Simulation summary

compound  space group  theory  softest optical mode frequency at q = 0 (negative if unstable) [cm^-1]
trigonal Y2In3Ga3P8  P3m1  DFT (PBEsol)  -35.93
Mg2Zn3  R-3m  DFT (r2SCAN)  58.57
WRuIr2  I-4m2  hybrid DFT (HSE06)  100.3
tetragonal Ta6WPt  I4/mmm  MACE-MPA-0 (machine-learned potential)  87.38